Simulation summary

DFT-r2SCAN run on tetragonal CdLi2SiTe4 (I-4) finished: unit cell volume (Z = 2) = 498.9 Å³, volume per atom = 31.18 Å³
DFT (LDA) run on monoclinic Al2Ga3In3Sb8 (Cm) finished: conventional cell volume = 966.4 Å³, number of formula units Z = 2, volume per atom = 30.20 Å³
DFT-PBEsol run on monoclinic CdCu2Pt4Sc8Zn (P2/m) finished: unit cell volume (16 atoms) = 280.9 Å³
r2SCAN+rVV10 run on tetragonal N3Nb4 finished: unit cell volume = 165.5 Å³, number of atoms in the cell = 14
rev-vdW-DF2 run on tolbachite (Cl2Cu) (C2/m) finished: volume of the unit cell = 128.6 Å³, number of atoms in the cell = 6
r2SCAN+rVV10 run on AlSeF7 (P-1) finished: unit cell volume = 248.0 Å³, number of atoms in the cell = 18
r2SCAN+D4 run on orthorhombic AgCl4I (Ibam) finished: conventional cell volume = 655.4 Å³, number of atoms in the cell = 24
DFT-r2SCAN run on tetragonal Mo4NbW2 (I4mm) finished: conventional cell volume (Z = 2) = 225.0 Å³
rigid-ion Morse (force field) run on orthorhombic Ba2O9SnSrZr2 (Cmmm) finished: conventional cell volume (30 atoms) = 431.3 Å³
PET-MAD-S 1.6 (machine-learned potential) run on rhombohedral Hf2N4VZr (R3m) finished: volume of the conventional unit cell (hexagonal axes) = 264.7 Å³, number of atoms in the cell = 24
DFT-HSE06 run on tetragonal AgCoNi (I4mm) (remark: doubtful: the cell isn't fully relaxed) finished: cell volume (Z = 2) = 84.06 Å³, volume per atom = 14.01 Å³
LAK run on SrGa3Si (I4mm) finished: volume of the unit cell = 213.5 Å³, number of atoms in the cell = 10, volume per atom = 21.35 Å³
DFT-PBEsol run on BeCd3SeTe3 (P3m1) finished: cell volume (8 atoms) = 236.2 Å³, volume per atom = 29.52 Å³
DFT-r2SCAN run on tetragonal MoO6RbSb (P41) finished: volume of the unit cell = 542.9 Å³, number of atoms in the cell = 36
PET-OMat-S+D3(BJ) (machine-learned potential) run on Li2SrSiO4 (P3121) finished: volume of the conventional unit cell (Z = 3) = 270.2 Å³
DFT-HSE06 run on orthorhombic Ga6La2PtRh (Amm2) finished: unit cell volume = 400.8 Å³, number of atoms in the cell = 20, volume per atom = 20.04 Å³